Simulation summary

RbOH (Cmc2$_1$, no. 36), n-type conduction; HSE06 with spin–orbit coupling; Seebeck coefficient α for a doping density of 1e+18/cm³ at 600 K: -468 μV/K; Seebeck coefficient α for a doping density of 1e+19/cm³ at 600 K: -273 μV/K; Seebeck coefficient α for a doping density of 1e+20/cm³ at 600 K: -106 μV/K
Ti$_2$NbMn$_3$ (P4/mmm, no. 123), neutral Mn$_\text{Ti}$, 24-atom cell, from the pure elements; DFT-PBEsol (remark: doubtful); E$_f$: 0.63 eV